Computed values

When thortveitite-type indium germanate is calculated with GGA-PBEsol, the electron effective mass is 0.24 electron masses.

When Ni2PdSi4 in R-3m is calculated with r²SCAN, the permittivity at 633 nm (ε1) is 3.8 and the permittivity at 633 nm (ε2) is 16.